Computed values

MACE-MPA-0 (machine-learned potential) gives LaRuNiP2 [I-4m2] a unit cell volume of 170.7 Å³ and a number of formula units Z of 2.
GGA-PBEsol predicts that TaNb2VN4 [Pmm2] has a unit cell volume (8 atoms) of 80.91 Å³.
GFN1-xTB (tight binding) predicts that TiSi4C5 [P3m1] has a unit cell volume of 112.9 Å³, a number of formula units Z of 1 and a volume per atom of 11.29 Å³.
PBE+D3(BJ) gives AlB3P4 [P-6m2] a unit cell volume (Z = 1) of 140.3 Å³.